Simulation summary

## Ba2GaNpO6 (Fm-3m, cubic)
r2SCAN shifted to the HSE06 gap results
direct contribution to the absorption coefficient at 589 nm: 0.00 per μm
ideal PCE at 0.5 μm absorber thickness (direct transitions only): 4.1 %